Calculated properties

1. triclinic NiZnP₂O₇ (#2): r²SCAN+U P–O nearest-neighbor distance 1.49 angstrom, Ni–O nearest-neighbor distance 2.01 angstrom, Zn–O nearest-neighbor distance 2.03 angstrom
2. trigonal Cr₃Mo₂V₄ (#164): r2SCAN meta-GGA nearest-neighbour Cr–Cr distance 2.55 angstrom, V–Cr nearest-neighbor distance 2.57 angstrom, V–Mo nearest-neighbor distance 2.57 angstrom